Calculated properties

Y6Se5S (C2/m) / r²SCAN / elastic constant (C11) 134 GPa / elastic constant (C12) 46.0 GPa / elastic constant (C13) 61.6 GPa / elastic constant (C22) 132 GPa / elastic constant (C23) 61.8 GPa / elastic constant (C33) 117 GPa
Sc2IrPtIn4 (Amm2) / r²SCAN / mean interband ε2 from 800 to 2500 nm 27
ordered Cd0.5Zn0.5Se (Cm), selenium on the zinc site, Wyckoff 2a (0.75, 0, 0.24), at the chemical potential limit that most favors the defect / r²SCAN+rVV10 with HSE06 band edges (remark: further charges may be stable) / formation energy with Fermi level in mid gap 1.74 eV
Pt3CuAl2 (P4/mmm), Zn substituting for Cu, 1 in 4 / LDA (remark: doubtful: it includes the strain energy of another functional's geometry) / substitution energy -0.73 eV
3C-silicon carbide / PBE0 / computed band gap 2.94 eV [observed: band gap 2.2 eV (β (cubic, diamond-type))]
Ni11O12 (P3112) / r²SCAN+U / net moment 0.17 μB per atom
In2AuMg4 (I4/mmm) / r²SCAN / interband ε2 (0.5 eV) 90 / interband ε2 (0.75 eV) 59 / interband ε2 (1 eV) 45 / interband ε2 (1.25 eV) 40 / interband ε2 (1.5 eV) 33 / interband ε2 (2 eV) 17
C13H12N2O2 (P-1) / r²SCAN+rVV10 / electron mass (at 2° from a) 6.7 m_e / electron mass (at 13° from b) 42 m_e